Calculations on CuZnAl (P21/m) with r²SCAN yield a R(450 nm) of 76 %, a R(550 nm) of 71 %, a R(633 nm) of 69 % and a R(650 nm) of 69 %.
With r²SCAN+rVV10, we obtain for Li3NpPu2Te6 (C2/m) an electron effective mass for density of states calculations of 12 mₑ, a 300 K effective density of conduction-band states N_C of 1e+21 cm^-3, a spacing of the two lowest conduction bands in the spin channel of the CBM of 0.00 eV, a separation between the spin-up and spin-down conduction band minima of 0.94 eV, an effective mass of a hole (m*_h) of 0.67 mₑ and a hole DOS mass m_dh of 0.51 mₑ.